HSE12s gives CoRuPd2Si2 [No. 115] (remark: doubtful) a conventional cell volume (6 atoms) of 82.06 Å³.
DFT-r2SCAN gives MgGa2GeP4 [I-4] a conventional cell volume (Z = 2) of 338.1 Å³.
PET-OMat-S (machine-learned potential) predicts that Mn [No. 229] (remark: not the ground state) has a conventional cell volume (2 atoms) of 22.61 Å³.
DFT-r2SCAN gives V5In [No. 65] a conventional cell volume of 173.8 Å³ and a number of formula units Z of 2.
DFT-r2SCAN predicts that Sc7HfB16 [No. 191] has a conventional cell volume of 240.5 Å³ and a number of formula units Z of 1.
PBE+U predicts that Zn2Cr2Nb2O9 [P1] has a conventional cell volume (Z = 2) of 357.9 Å³.
PET-OMat-S+D3(BJ) (machine-learned potential) gives In2TeSe [No. 8] a conventional cell volume of 906.3 Å³ and a number of formula units Z of 8.
DFT-r2SCAN predicts that Mg4Pd2Zn [No. 123] has a conventional cell volume of 126.8 Å³ and a number of formula units Z of 1.
DFT-r2SCAN predicts that W2SO5 [No. 99] has a conventional cell volume (8 atoms) of 144.2 Å³.
DFT-PBE gives B2 PdCu a conventional cell volume of 27.40 Å³ and a number of atoms in the cell of 2.
DFT-PBE gives SbCoO3 [No. 146] a conventional cell volume (hexagonal axes, 30 atoms) of 364.3 Å³.
PET-OMAD-S (machine-learned potential) predicts that RuRh [No. 166] has a conventional cell volume (hexagonal axes) of 80.39 Å³ and a number of formula units Z of 3.
DFT-r2SCAN gives IrPt5 [No. 164] a conventional cell volume (Z = 1) of 90.60 Å³ and a volume per atom of 15.10 Å³.
DFT-r2SCAN gives PdTe [No. 225] a conventional cell volume of 172.7 Å³ and a number of atoms in the cell of 8.
DFT-HSE06 gives double perovskite Sr2YSbO6 a conventional cell volume of 279.6 Å³ and a number of atoms in the cell of 20.
DFT-HSE06 gives K2BiF7 [P21/c] a conventional cell volume of 681.2 Å³ and a number of atoms in the cell of 40.
GFN1-xTB (tight binding) gives Ge [No. 229] a conventional cell volume of 36.85 Å³, a number of atoms in the cell of 2 and a volume per atom of 18.43 Å³.
DFT-r2SCAN predicts that NiSi2P3 [No. 119] has a conventional cell volume of 207.1 Å³ and a number of formula units Z of 2.
DFT-r2SCAN predicts that Y2NiAl3 [No. 194] has a conventional cell volume (12 atoms) of 225.4 Å³.
DFT-r2SCAN gives MnFe [C2/m] a conventional cell volume of 81.73 Å³, a number of atoms in the cell of 8 and a volume per atom of 10.22 Å³.
DFT-PBEsol gives Ti2CoAg [No. 139] a conventional cell volume of 234.9 Å³, a number of atoms in the cell of 16 and a volume per atom of 14.68 Å³.
r2SCAN+rVV10 gives KIn3Br4 [No. 13] a conventional cell volume of 531.7 Å³ and a number of formula units Z of 2.
BEEF-vdW predicts that Cu has a conventional cell volume (4 atoms) of 49.12 Å³.
rev-vdW-DF2 gives AlS [No. 164] a conventional cell volume of 87.48 Å³ and a number of formula units Z of 2.